Crystal & Symmetry & Theory & Result \\
\hline
monoclinic Sr2ZnO6H6 & P2_1/c & r2SCAN shifted to the HSE06 gap & energy at which direct absorption first reaches 1 per micrometre 6.31 eV; calculated absorption edge offset above Eg 0.85 eV; energy at which direct absorption first reaches 10 per micrometre 6.94 eV; direct-transition absorption coefficient α(589 nm) 0.00 per μm; photovoltaic efficiency limit of a 0.5 μm film from direct optical transitions 0.0 % \\
C10H10ClNO3 & P21 & r2SCAN+rVV10 shifted to the HSE06 gap & energy at which direct absorption first reaches 1 per micrometre 4.58 eV; calculated absorption edge offset above Eg 0.03 eV; energy at which direct absorption first reaches 10 per micrometre 4.77 eV; direct-transition absorption coefficient α(589 nm) 0.00 per μm; photovoltaic efficiency limit of a 0.5 μm film from direct optical transitions 0.0 % \\
orthorhombic Cs3AsO4 & Pnma & r2SCAN shifted to the HSE06 gap & energy at which direct absorption first reaches 1 per micrometre 5.96 eV; calculated absorption edge offset above Eg 0.80 eV; energy at which direct absorption first reaches 10 per micrometre 6.41 eV; direct-transition absorption coefficient α(589 nm) 0.00 per μm; photovoltaic efficiency limit of a 0.5 μm film from direct optical transitions 0.0 % \\
tetragonal CuCaSrO2Cl2 & I4mm & r2SCAN shifted to the HSE06 gap & energy at which direct absorption first reaches 1 per micrometre 3.69 eV; calculated absorption edge offset above Eg 0.78 eV; energy at which direct absorption first reaches 10 per micrometre 3.76 eV; direct-transition absorption coefficient α(589 nm) 0.00 per μm; photovoltaic efficiency limit of a 0.5 μm film from direct optical transitions 0.4 % \\
orthorhombic sodium manganese chromium fluoride (NaMn2CrF8) & Cmmm & r2SCAN+U shifted to the HSE06 gap & energy at which direct absorption first reaches 1 per micrometre 4.28 eV; calculated absorption edge offset above Eg 0.34 eV; energy at which direct absorption first reaches 10 per micrometre 4.63 eV; direct-transition absorption coefficient α(589 nm) 0.00 per μm; photovoltaic efficiency limit of a 0.5 μm film from direct optical transitions 0.0 % \\
CoAsO4 & I41md & r2SCAN+U shifted to the HSE06 gap & energy at which direct absorption first reaches 1 per micrometre 3.69 eV; calculated absorption edge offset above Eg 0.43 eV; energy at which direct absorption first reaches 10 per micrometre 4.02 eV; direct-transition absorption coefficient α(589 nm) 0.00 per μm; photovoltaic efficiency limit of a 0.5 μm film from direct optical transitions 0.6 % \\
RbHg(OCN)3 & Pnma & r2SCAN shifted to the HSE06 gap & energy at which direct absorption first reaches 1 per micrometre 4.98 eV; calculated absorption edge offset above Eg 0.19 eV; direct-transition absorption coefficient α(589 nm) 0.00 per μm; photovoltaic efficiency limit of a 0.5 μm film from direct optical transitions 0.0 % \\
SrGeF6 & R-3m & r2SCAN shifted to the HSE06 gap & energy at which direct absorption first reaches 1 per micrometre 9.01 eV; calculated absorption edge offset above Eg 0.66 eV; energy at which direct absorption first reaches 10 per micrometre 9.55 eV; direct-transition absorption coefficient α(589 nm) 0.00 per μm; photovoltaic efficiency limit of a 0.5 μm film from direct optical transitions 0.0 % \\